First-principles data

Q: What does r2SCAN give for La2MgAu4Zn3 (space group P-4m2)?
A: The real part ε_1 of the complex permittivity for 633 nm light is -9.7 and the ε_2 at 633 nm is 12.

Task: estimate the r²SCAN+rVV10 result for gallium zirconium telluride (GaZr2Te4) (space group C2/m, #12).
Answer: real part ε_1 of the complex permittivity for 633 nm light 3.6 and ε_2 at 633 nm 7.0

Task: estimate the r2SCAN result for Ba2ZnGa3 (space group Fmmm).
Answer: real part ε_1 of the complex permittivity for 633 nm light -3.5 and ε_2 at 633 nm 7.0

Task: estimate the r2SCAN result for La2NiAl10 intermetallic (space group I4/mmm, #139).
Answer: real part ε_1 of the complex permittivity for 633 nm light -3.2 and ε_2 at 633 nm 29